Calculated properties

Formula & Symmetry & Theory & Result & measured \\
\hline
C$_5$H$_{22}$B$_{11}$NSn & P$\bar{1}$ & HSE06 & calculated minimum direct band gap 4.55 eV; calculated E$_g$^SOC 4.49 eV; calculated smallest direct gap including spin–orbit coupling (SOC) 4.51 eV & - \\
V$_3$O$_5$F$_3$ & Cc & HSE06 & calculated minimum direct band gap 2.09 eV & - \\
lithium trifluoromethanesulfonate & P2$_1$/c & HSE06 & calculated minimum direct band gap 8.66 eV; calculated E$_g$^SOC 8.66 eV & - \\
K$_2$Au(HF$_2$)F$_4$ & P$\bar{1}$ & HSE06 & calculated minimum direct band gap 4.77 eV; calculated E$_g$^SOC 4.64 eV; calculated smallest direct gap including spin–orbit coupling (SOC) 4.68 eV & - \\
actinium neptunium oxide Ac$_6$NpO$_{12}$ & R$\bar{3}$ & HSE06 & calculated minimum direct band gap 3.69 eV & - \\
rubidium calcium tin sulfide Rb$_2$CaSn$_2$S$_4$ & C2/m & HSE06 & calculated minimum direct band gap 1.49 eV; calculated E$_g$^SOC 1.38 eV; calculated smallest direct gap including spin–orbit coupling (SOC) 1.48 eV & - \\
ordered BaHf$_{0.5}$Ti$_{0.5}$O$_3$ & P4mm & r2SCAN & calculated minimum direct band gap 2.98 eV & - \\
monazite lanthanum orthophosphate & - & r2SCAN+D4 & calculated minimum direct band gap 5.46 eV & band gap = 8.7 eV \\